DFT results

formula & space group & theory & result \\
\hline
Sr2Ir2GeAs & P21 & r²SCAN & cell volume V 283.7 Å³; number of formula units Z 2; volume per atom 23.64 Å³ \\
Ti2RuNiAl2 & P-6m2 & OFR2 & conventional cell volume (Z = 1) 84.75 Å³ \\
Li4Ti3O8 & F222 & r²SCAN & unit cell volume 561.6 Å³; number of formula units Z 4; volume per atom 9.360 Å³ \\
SnSi3O8 & Imm2 & SevenNet-l3i5 (machine-learned potential) & unit-cell volume 437.7 Å³; number of atoms in the cell 48; volume per atom 9.120 Å³ \\